Simulation summary

[r²SCAN] Pb₂O₃ (P2₁/c, monoclinic): average linear coefficient of thermal expansion (CTE) at 1000 K = 8.3 ppm/°C, average linear coefficient of thermal expansion (CTE) at 1300 K = 8.3 ppm/°C
[r²SCAN] CuO (P4₂/mmc, tetragonal): average linear coefficient of thermal expansion (CTE) at 200 K = 3.8 ppm/°C, average linear coefficient of thermal expansion (CTE) at room temperature = 5.5 ppm/°C, average linear coefficient of thermal expansion (CTE) at 400 K = 6.4 ppm/°C, average linear coefficient of thermal expansion (CTE) at 500 K = 6.8 ppm/°C, average linear coefficient of thermal expansion (CTE) at 700 K = 7.3 ppm/°C, average linear coefficient of thermal expansion (CTE) at 1000 K = 7.5 ppm/°C; vs measured: CuO (C2/c): linear thermal expansion coefficient = 9.3 10⁻⁶/K (293 to 873 K)
[r²SCAN] ordered In₀.₇₅Ga₀.₂₅N (Cm, monoclinic): average linear coefficient of thermal expansion (CTE) at 1300 K = 6.2 ppm/°C
[r²SCAN] CoB (Pnma, orthorhombic): average linear coefficient of thermal expansion (CTE) at 100 K = 2.4 ppm/°C, average linear coefficient of thermal expansion (CTE) at 200 K = 5.7 ppm/°C, average linear coefficient of thermal expansion (CTE) at room temperature = 7.5 ppm/°C, average linear coefficient of thermal expansion (CTE) at 400 K = 8.5 ppm/°C, average linear coefficient of thermal expansion (CTE) at 500 K = 9.1 ppm/°C, average linear coefficient of thermal expansion (CTE) at 700 K = 9.7 ppm/°C